DFT results

compound	space group	method	result
SnAuPd	F-43m, #216	SevenNet-0 (machine-learned potential)	unit cell volume 259.8 Å³; number of atoms in the cell 12
RaNaBO3	C2/m, #12	r²SCAN	unit cell volume (Z = 4) 342.0 Å³
ZrAuBr6	P-1	r2SCAN+D3(BJ)	unit cell volume (Z = 1) 236.7 Å³
ZrAlAgSe4	I-4, #82	HSE	unit cell volume 401.8 Å³; number of atoms in the cell 14; volume per atom 28.70 Å³